Calculated properties

compound & space group & system & functional & lattice constant a [Å] & lattice constant b [Å] & lattice constant c [Å] & density [g/cm³] & mean distance to the nearest neighbour [Å] & shortest distance from Pt to its first shell of neighbours [Å] \\
\hline
Sr₂Pt₆Si & C2/m, #12 & uniaxially strained by +1.5% along [100] & r²SCAN & 9.984 & 5.673 & 6.160 & 13.55 & 2.581 & 2.447 \\